First-principles data

formula  experiment  theory  remark  result
ZrH on an AlP(001) substrate  -  r2SCAN with HSE06 band edges  this method failed its lab check  E_c − E_F at the interface 0.45 eV; E_F − E_v at the interface 1.81 eV
Si₂CN₄(100) (Aea2) with a Bi(011̄2) (R3̄m) overlayer  -  r2SCAN+rVV10 with HSE06 band edges  this method failed a lab check: a barrier's change between two metals on one substrate  E_c − E_F at the interface 3.56 eV; E_F − E_v at the interface 2.20 eV
α-In₂Se₃ monolayer (octahedral In down)/RhTe₂  -  r2SCAN+rVV10 with HSE06 band edges  this method failed a lab check: a barrier's change between two contacts, against spectra  E_c − E_F at the interface -0.101 eV; E_F − E_v at the interface 1.639 eV
Na₂PtO₂(011) (Immm) with an Ag(100) (Fm3̄m) overlayer, lattice match 4  -  r2SCAN+rVV10 with HSE06 band edges  this method failed a lab check: a barrier's change between two metals on one substrate  E_c − E_F at the interface 2.31 eV; E_F − E_v at the interface 0.877 eV
Y₆WO₁₂(101̄1) (R3̄) with a Sb(0001) (R3̄m) overlayer  -  r2SCAN+rVV10 with HSE06 band edges  this method failed a lab check: a barrier's change between two metals on one substrate  E_c − E_F at the interface 0.49 eV; E_F − E_v at the interface 3.92 eV
Pt on a GaSb(001) substrate  -  r2SCAN with HSE06 band edges  this method failed a lab check: a barrier's change between two contacts on one III–V crystal; this method failed a lab check: a barrier's change between two nitrides or other such compounds on Si or Ge  E_c − E_F at the interface 0.447 eV; E_F − E_v at the interface 0.0903 eV
Y on a Si(111) substrate  Y on Si: Schottky barrier for electrons 0.4 eV (n-type), Schottky barrier for holes 0.7 eV (p-type)  r2SCAN with HSE06 band edges  -  E_c − E_F at the interface 0.09 eV; E_F − E_v at the interface 1.03 eV
amorphous Ti0.9Zn0.1O1.38N0.35 on GaN  -  r2SCAN with hybrid band edges  a learned potential made the glass; this method failed a lab check: barrier for electrons  CBO (Ti₀.₉Zn₀.₁O₁.₃₈N₀.₃₅ relative to GaN) 0.316 eV
MoSSe monolayer (Se side down)/Pb(111)  -  r2SCAN+rVV10 with HSE06 band edges  this method failed a lab check: a barrier's change between two contacts, against spectra  E_c − E_F at the interface 0.607 eV; E_F − E_v at the interface 1.34 eV
MoSi₂ on an InP(001) substrate  -  r2SCAN with HSE06 band edges  this method failed a lab check: a barrier's change between two contacts on one III–V crystal; this method failed a lab check: a barrier's change between two nitrides or other such compounds on Si or Ge  E_c − E_F at the interface 0.41 eV; E_F − E_v at the interface 0.93 eV
InGaO₃(0001) (P6₃/mmc) with a Ti₂AlN(0001) (P6₃/mmc) overlayer  -  r2SCAN+rVV10 with HSE06 band edges  this method failed a lab check: a barrier's change between two metals on one substrate  E_c − E_F at the interface -0.181 eV; E_F − E_v at the interface 3.48 eV
amorphous La0.7Ta0.3O1.8 on GaN  -  r2SCAN with hybrid band edges  a learned potential made the glass; this method failed a lab check: barrier for electrons  CBO (La₀.₇Ta₀.₃O₁.₈ relative to GaN) 2.146 eV